Simulation summary

r2SCAN+rVV10 predicts that tetragonal potassium hexabromopalladate(IV) (K2PdBr6) [I4/m] has a low-frequency dielectric constant of 8.1.

GGA-PBE predicts that monoclinic Gd6S11 [C2] has a magnetic moment of 0.00 μ_B/atom.